Computed values

compound & space group & case & functional & total magnetic moment per atom [Bohr magnetons per atom] \\
\hline
SnInPb$_2$Te$_4$ & R$\bar{3}$m & - & PBE & 0.00 \\
PbPt$_2$Li$_4$Si & P$\bar{4}$m2 & - & r²SCAN & 0.00 \\
Cu$_2$Se & P4$_3$2$_1$2 & - & r²SCAN & 0.00 \\
Zn$_2$Os$_9$B$_8$ & R3m & - & PBE & 0.00 \\
SnVRh$_2$ & Fm$\bar{3}$m & - & r²SCAN & 0.74 \\
Cs2AgPS4 & P21/m & - & r²SCAN+rVV10 & 0.00 \\
HfNbZrTiO8 & I-4 & +3.6% biaxial strain in the (001) plane, other dimensions held & PBE & 0.04 \\
YMg2Ga & Cmcm & - & r²SCAN & 0.00 \\